compound	space group	functional	remark	result
O3-NaNiO2	R-3m	PBEsol	another spin order may be lower	net moment 1.0 μB/formula unit
monoclinic palladium molybdenum oxide (Pd2MoO4)	P2/c, monoclinic	r2SCAN	-	magnetic moment 0.00 μB/formula unit
Cs2Se	Fdd2	rev-vdW-DF2	-	total spin moment 0.00 μB/formula unit
In2NbO3	P2	r2SCAN	-	net moment 0.00 μB per formula unit
orthorhombic Co2Pd6Pt intermetallic	Cmmm, orthorhombic	r2SCAN	-	magnetic moment 6.48 μB per formula unit
tetragonal CeGdCu2O2S2	P4mm, tetragonal	r2SCAN	-	total spin moment per formula unit 6.0 μB
LaZrIr	P4/nmm	r2SCAN	-	magnetic moment 0.00 μB per formula unit
monoclinic americium bromide (AmBr2)	P21/c, monoclinic	BLYP+U	another spin order may be lower	net moment 7.00 μB per formula unit
triclinic Ag8Hf4SbO4(PO4)7	P1, triclinic	r2SCANh	-	total magnetic moment 0.00 μB/formula unit
tetragonal potassium thallium oxide (KTlO2)	I4/mcm, tetragonal	r2SCAN+rVV10	-	total magnetic moment 0.00 μB per formula unit
tetragonal yttrium titanium silicide (YTiSi)	P4/nmm, tetragonal	BLYP	-	total magnetic moment 0.00 μB/formula unit
TiCo7	Fm-3m	r2SCAN	-	net moment 10.55 μB/formula unit
rhombohedral NbVCo6 intermetallic	R3m, rhombohedral	PBE	-	total magnetic moment 0.00 μB per formula unit
cubic Sc3Pd4In intermetallic	Im-3m, cubic	r2SCAN	-	magnetic moment 0.00 μB/formula unit
tetragonal calcium platinum silicide (CaPtSi)	I41md, tetragonal	r2SCAN	-	total magnetic moment 0.00 μB per formula unit
LaFe2Si	R-3m	r2SCAN	other calculations of this phase find no net moment	net magnetic moment 3.48 μB/formula unit
orthorhombic barium calcium manganese sulfide (BaCaMnS3)	Cmcm, orthorhombic	r2SCAN+rVV10	-	net moment 0.00 μB per formula unit
orthorhombic Rb2AuBi intermetallic	Cmcm, orthorhombic	HSE06	-	magnetic moment per formula unit 0.00 μB
monoclinic tungsten chloride (WCl4)	C2/m, monoclinic	HSE06+D3	-	magnetic moment 0.00 μB per formula unit
cubic TaFe4Ir intermetallic	F-43m, cubic	r2SCAN	-	total magnetic moment per formula unit 9.89 μB
orthorhombic La3Ni3Zn intermetallic	Cmcm, orthorhombic	PBE	-	magnetic moment 0.00 μB/formula unit
orthorhombic FePtPdNi intermetallic	Pmmm, orthorhombic	BLYP	-	total spin moment per formula unit 4.57 μB
monoclinic cesium potassium manganese oxide (Cs4K2Mn2O5)	C2/m, monoclinic	PBE+U	-	total magnetic moment per formula unit 0.00 μB
monoclinic silver chromium fluoride (Ag5Cr2F12)	C2/m, monoclinic	r2SCAN	-	net magnetic moment 0.00 μB/formula unit